Simulation summary

crystal  functional  remark  calculated bandgap (slab calculation) [eV]
amorphous SiO2/largely crystalline HfO2 with a mixed oxide layer of 75% Zr and 25% Al  r2SCAN with HSE06's opening  a learned potential made the glass  5.039
a-SiO2/largely crystalline HfO2 with a mixed MgO_x–WO_x layer (50% Mg, 50% W, dose 3.6×10¹⁴ cations/cm²)  r2SCAN with HSE06's opening  a learned potential made the glass; this method failed its lab check  4.158